Simulation summary

r2SCAN+rVV10 predicts that the (001) surface of Hg2GeSiAs4 (space group I-4) (ending in half a plane of As over HgSi and, on the other side, ending in half a plane of As over HgGe) has a mean surface energy of 0.79 J/m² and a mean tensile surface stress averaged over directions of 1.1 N/m. r2SCAN+U gives Cu$_3$PbLi$_4$F$_{12}$ (space group Im$\bar{3}$) a volume of 10.3 Å³ per atom. DFT (r2SCAN) gives Y2NiIr4Ga3 (space group P-4m2) a states at the Fermi level of 0.53 per eV per atom. r2SCAN+rVV10 shifted to the HSE06 gap predicts that C$_{14}$H$_{12}$Ag$_2$N$_8$S$_2$ (space group Aea2) has a refractive index at long wavelengths of 1.93, an electronic permittivity of 3.73, a refractive index at 589 nm of 2.03, a birefringence at long wavelengths of 0.562, a birefringence at 589 nm of 0.694 and an onset of direct absorption at 1 per μm of 3.29 eV. DFT (r2SCAN) gives WCdMg$_2$O$_6$ (space group R3) a density of 6.45 g/cm³, an energy above competing phases of 27 meV/atom and a cohesive energy of 5.36 eV/atom. r2SCAN + spin-orbit coupling gives silver aluminum selenide (AgAlSe$_2$) (space group P$\bar{4}$m2) a undoped Seebeck coefficient (900 K) of -540 μV/K. DFT (r2SCAN) predicts that IrTi$_3$N (space group Pm$\bar{3}$m) has a colour CIELAB (L*) of 76, a colour CIELAB (a*) of 0.00, a colour CIELAB (b*) of 4 and a colour CIELAB (C*) of 4. DFT (r2SCAN) predicts that La2BiCuS5 (space group Pnma) has an electron Frohlich coupling of 2.46, an electron polaron binding of 78 meV, a hole Frohlich coupling of 1.68, a hole polaron binding of 53 meV and a mean longitudinal polar phonon of 31 meV.